V$_2$CSe$_2$ in P$\bar{3}$m1, #164; r2SCAN+rVV10; largest spin moment within a sphere: 0.19 μB
CaAuInGa in C2/m, #12; r2SCAN; states at the Fermi level: 0.28 per eV per atom